{"compound": "Na2YbGeO4", "space_group": "I-42m", "system": "at 300 K", "method": "r²SCAN", "lattice thermal conductivity within one 100 nm grain (a) [W/(m K)]": 4.8, "lattice thermal conductivity within one 100 nm grain (b) [W/(m K)]": 4.8, "lattice thermal conductivity within one 100 nm grain (c) [W/(m K)]": 2.6}
{"compound": "CsLaZnTe3", "space_group": "Cmcm, orthorhombic", "system": "temperature: 300 K", "method": "r2SCAN+rVV10", "lattice thermal conductivity within one 100 nm grain (a) [W/(m K)]": 1.2, "lattice thermal conductivity within one 100 nm grain (b) [W/(m K)]": 0.31, "lattice thermal conductivity within one 100 nm grain (c) [W/(m K)]": 0.72}
{"compound": "SrCa2WO6", "space_group": "R3, rhombohedral", "system": "temperature: 600 K", "method": "r²SCAN", "lattice thermal conductivity within one 100 nm grain (a) [W/(m K)]": 1.8, "lattice thermal conductivity within one 100 nm grain (b) [W/(m K)]": 1.8, "lattice thermal conductivity within one 100 nm grain (c) [W/(m K)]": 1.6}
{"compound": "alpha-GaO(OH)", "space_group": "Pnma", "system": "at 300 K", "method": "r²SCAN", "lattice thermal conductivity within one 100 nm grain (a) [W/(m K)]": 5.4, "lattice thermal conductivity within one 100 nm grain (b) [W/(m K)]": 12, "lattice thermal conductivity within one 100 nm grain (c) [W/(m K)]": 5.4}
{"compound": "Sr2MgSbAs", "space_group": "Cmc2_1, orthorhombic", "system": "temperature: 600 K", "method": "r2SCAN+rVV10", "lattice thermal conductivity within one 100 nm grain (a) [W/(m K)]": 1.5, "lattice thermal conductivity within one 100 nm grain (b) [W/(m K)]": 0.77, "lattice thermal conductivity within one 100 nm grain (c) [W/(m K)]": 1.1}
{"compound": "ordered GaSb0.5P0.5", "space_group": "I-42d, tetragonal", "system": "temperature: 600 K", "method": "r²SCAN", "lattice thermal conductivity within one 100 nm grain (a) [W/(m K)]": 5.6, "lattice thermal conductivity within one 100 nm grain (b) [W/(m K)]": 5.6, "lattice thermal conductivity within one 100 nm grain (c) [W/(m K)]": 4.7}
{"compound": "Ca2MnWN4", "space_group": "Pmn2_1, orthorhombic", "system": "temperature: 600 K", "method": "r²SCAN", "lattice thermal conductivity within one 100 nm grain (a) [W/(m K)]": 3.7, "lattice thermal conductivity within one 100 nm grain (b) [W/(m K)]": 2.4, "lattice thermal conductivity within one 100 nm grain (c) [W/(m K)]": 3.8}
{"compound": "AsP", "space_group": "R-3m, rhombohedral", "system": "temperature: 600 K", "method": "r2SCAN+rVV10", "remark": "metallic, and in good metals electrons carry most of the heat; the lattice part leaves out scattering by electrons, so may be too high", "lattice thermal conductivity within one 100 nm grain (a) [W/(m K)]": 9.5, "lattice thermal conductivity within one 100 nm grain (b) [W/(m K)]": 9.5, "lattice thermal conductivity within one 100 nm grain (c) [W/(m K)]": 0.38}
{"compound": "MnP2O8", "space_group": "C2/c", "system": "at 600 K", "method": "r2SCAN+U", "lattice thermal conductivity within one 100 nm grain (a) [W/(m K)]": 5.1, "lattice thermal conductivity within one 100 nm grain (b) [W/(m K)]": 3.3, "lattice thermal conductivity within one 100 nm grain (c) [W/(m K)]": 2.4}
{"compound": "Dy2O2(CN2)", "space_group": "P-3m1, trigonal", "system": "temperature: 600 K", "method": "r²SCAN", "lattice thermal conductivity within one 100 nm grain (a) [W/(m K)]": 4.0, "lattice thermal conductivity within one 100 nm grain (b) [W/(m K)]": 4.0, "lattice thermal conductivity within one 100 nm grain (c) [W/(m K)]": 2.5}
{"compound": "Fe2ZrO5", "space_group": "Cmcm", "system": "at 600 K", "method": "r2SCAN+U", "lattice thermal conductivity within one 100 nm grain (a) [W/(m K)]": 2.6, "lattice thermal conductivity within one 100 nm grain (b) [W/(m K)]": 2.3, "lattice thermal conductivity within one 100 nm grain (c) [W/(m K)]": 2.9}
{"compound": "Ba3In2P4", "space_group": "C2/c", "system": "at 300 K", "method": "r2SCAN+rVV10", "lattice thermal conductivity within one 100 nm grain (a) [W/(m K)]": 1.1, "lattice thermal conductivity within one 100 nm grain (b) [W/(m K)]": 1.1, "lattice thermal conductivity within one 100 nm grain (c) [W/(m K)]": 0.97}
{"compound": "Na2ZnGe2S6", "space_group": "Cc", "system": "at 300 K", "method": "r²SCAN", "lattice thermal conductivity within one 100 nm grain (a) [W/(m K)]": 0.51, "lattice thermal conductivity within one 100 nm grain (b) [W/(m K)]": 0.66, "lattice thermal conductivity within one 100 nm grain (c) [W/(m K)]": 0.60}
{"compound": "SrCaMnGaO5", "space_group": "C2", "system": "at 600 K", "method": "r2SCAN+U", "lattice thermal conductivity within one 100 nm grain (a) [W/(m K)]": 1.8, "lattice thermal conductivity within one 100 nm grain (b) [W/(m K)]": 2.1, "lattice thermal conductivity within one 100 nm grain (c) [W/(m K)]": 2.0}
{"compound": "NASICON-type CdZr4(PO4)6", "system": "temperature: 300 K", "method": "r²SCAN", "lattice thermal conductivity within one 100 nm grain (c) [W/(m K)]": 1.0}
{"compound": "Tm(OH)2Cl", "space_group": "Pnma, orthorhombic", "system": "temperature: 300 K", "method": "r2SCAN+rVV10", "lattice thermal conductivity within one 100 nm grain (b) [W/(m K)]": 6.8, "lattice thermal conductivity within one 100 nm grain (c) [W/(m K)]": 3.7}
{"compound": "ZnAl2SiO6", "space_group": "C2/c, monoclinic", "system": "temperature: 300 K", "method": "r²SCAN", "lattice thermal conductivity within one 100 nm grain (a) [W/(m K)]": 5.7, "lattice thermal conductivity within one 100 nm grain (b) [W/(m K)]": 2.3, "lattice thermal conductivity within one 100 nm grain (c) [W/(m K)]": 4.0}
{"compound": "AgZn2GaS4", "space_group": "I-42m, tetragonal", "system": "temperature: 300 K", "method": "r²SCAN", "lattice thermal conductivity within one 100 nm grain (a) [W/(m K)]": 2.6, "lattice thermal conductivity within one 100 nm grain (b) [W/(m K)]": 2.6, "lattice thermal conductivity within one 100 nm grain (c) [W/(m K)]": 2.4}
{"compound": "ordered Hf0.5Ti0.5O2", "space_group": "P2_12_12, orthorhombic", "system": "temperature: 300 K", "method": "r²SCAN", "lattice thermal conductivity within one 100 nm grain (a) [W/(m K)]": 3.6, "lattice thermal conductivity within one 100 nm grain (b) [W/(m K)]": 4.7, "lattice thermal conductivity within one 100 nm grain (c) [W/(m K)]": 2.3}
{"compound": "CuCo3(PO4)4", "space_group": "Pm, monoclinic", "system": "temperature: 600 K", "method": "r2SCAN+U", "lattice thermal conductivity within one 100 nm grain (a) [W/(m K)]": 1.2, "lattice thermal conductivity within one 100 nm grain (b) [W/(m K)]": 2.4, "lattice thermal conductivity within one 100 nm grain (c) [W/(m K)]": 1.6}
{"compound": "double perovskite La2MnTiO6", "system": "temperature: 300 K", "method": "r2SCAN+U", "lattice thermal conductivity within one 100 nm grain (a) [W/(m K)]": 2.5, "lattice thermal conductivity within one 100 nm grain (b) [W/(m K)]": 2.1, "lattice thermal conductivity within one 100 nm grain (c) [W/(m K)]": 2.6}
{"compound": "Cs2AgVS4", "space_group": "Fddd, orthorhombic", "system": "temperature: 300 K", "method": "r2SCAN+rVV10", "lattice thermal conductivity within one 100 nm grain (a) [W/(m K)]": 0.59, "lattice thermal conductivity within one 100 nm grain (b) [W/(m K)]": 0.31, "lattice thermal conductivity within one 100 nm grain (c) [W/(m K)]": 0.27}
{"compound": "BaGaF5", "space_group": "P2_12_12_1, orthorhombic", "system": "temperature: 300 K", "method": "r²SCAN", "lattice thermal conductivity within one 100 nm grain (a) [W/(m K)]": 1.1, "lattice thermal conductivity within one 100 nm grain (b) [W/(m K)]": 1.1, "lattice thermal conductivity within one 100 nm grain (c) [W/(m K)]": 1.1}
{"compound": "Mg2TaN3", "space_group": "Cmc21", "system": "at 600 K", "method": "r²SCAN", "lattice thermal conductivity within one 100 nm grain (a) [W/(m K)]": 7.0, "lattice thermal conductivity within one 100 nm grain (b) [W/(m K)]": 7.2, "lattice thermal conductivity within one 100 nm grain (c) [W/(m K)]": 11}